Simulation summary

Calculations on the beryllium-fluorine pair (Be_Ga–F_i) in GaN with DFT-HSE06 (remark: Be_Ga–F_i(+1) can rearrange into a lower defect; Be_Ga–F_i can rearrange into a lower defect) yield a (+/0) thermodynamic transition level above the valence band edge of 0.16 eV and a (+/0) thermodynamic transition level below the conduction band edge of 3.04 eV.
With DFT-HSE06, we obtain for C on O's site in SmOF [R-3m] (remark: further charges may be stable; 4f levels left out) a (4+/2+) thermodynamic transition level above the valence band edge of 2.69 eV, a (4+/2+) thermodynamic transition level below the conduction band edge of 3.55 eV, a (2+/+) thermodynamic transition level above the valence band edge of 3.13 eV, a (2+/+) thermodynamic transition level below the conduction band edge of 3.11 eV, a (+/−) thermodynamic transition level above the valence band edge of 3.36 eV and a (+/−) thermodynamic transition level below the conduction band edge of 2.88 eV.
Calculations on interstitial lithium (Li_i) in wurtzite MgSe [P63mc, hexagonal] with DFT-HSE06 yield a (+/0) thermodynamic transition level above the valence band edge of 3.62 eV and a (+/0) thermodynamic transition level below the conduction band edge of 0.07 eV.
With r²SCAN with HSE06 band edges, we obtain for a silicon substitutional on boron (Si_B) in tetragonal Ag2AlBSe4 [I-4, tetragonal] a (+/−) thermodynamic transition level above the valence band edge of 1.94 eV and a (+/−) thermodynamic transition level below the conduction band edge of 0.43 eV.
Calculations on a missing yttrium atom (V_Y) in bixbyite Y2O3 (site at 0 0 0, multiplicity 8, Wyckoff letter a) with r²SCAN with HSE06 band edges yield a (2−/3−) thermodynamic transition level above the valence band edge of 1.99 eV and a (2−/3−) thermodynamic transition level below the conduction band edge of 3.66 eV.
With DFT-HSE06, we obtain for an arsenic substitutional on silicon (As_Si) in tetragonal Cd3SiO5 [P4/nmm, tetragonal] a (+/0) thermodynamic transition level above the valence band edge of 2.50 eV and a (+/0) thermodynamic transition level below the conduction band edge of 0.02 eV.
Calculations on an arsenic substitutional on sulfur (As_S) in monoclinic TlSbP2S6 [P21, monoclinic] (site at 0.17 0.41 0.52, multiplicity 2, Wyckoff letter a) with DFT-HSE06 yield a (−/3−) thermodynamic transition level above the valence band edge of 2.37 eV and a (−/3−) thermodynamic transition level below the conduction band edge of 0.26 eV.
Calculations on interstitial hydrogen (H_i) in monoclinic ordered ZnTe0.5S0.5 [Cm, monoclinic] with r²SCAN with HSE06 band edges yield a (+/−) thermodynamic transition level above the valence band edge of 1.00 eV and a (+/−) thermodynamic transition level below the conduction band edge of 1.10 eV.
Calculations on interstitial Se in TlCuThSe3 [Cmcm] with DFT-HSE06 (remark: further charges may be stable) yield a (0/2−) thermodynamic transition level above the valence band edge of 1.87 eV and a (0/2−) thermodynamic transition level below the conduction band edge of 0.38 eV.
With DFT-HSE06, we obtain for interstitial palladium (Pd_i) in MgO a (3+/2+) thermodynamic transition level above the valence band edge of 0.20 eV, a (3+/2+) thermodynamic transition level below the conduction band edge of 6.34 eV, a (2+/+) thermodynamic transition level above the valence band edge of 2.05 eV, a (2+/+) thermodynamic transition level below the conduction band edge of 4.50 eV, a (+/0) thermodynamic transition level above the valence band edge of 2.95 eV and a (+/0) thermodynamic transition level below the conduction band edge of 3.59 eV.
With DFT-r2SCAN, we obtain for a substitutional aluminum atom (Al_C) in cubic C [Fd-3m, cubic] a (+/0) thermodynamic transition level above the valence band edge of -0.12 eV and a (0/−) thermodynamic transition level above the valence band edge of 0.57 eV.
With DFT-HSE06, we obtain for interstitial hydrogen (H_i) in monoclinic InAl2As3 [Cc, monoclinic] a (+/−) thermodynamic transition level above the valence band edge of 1.00 eV and a (+/−) thermodynamic transition level below the conduction band edge of 1.04 eV.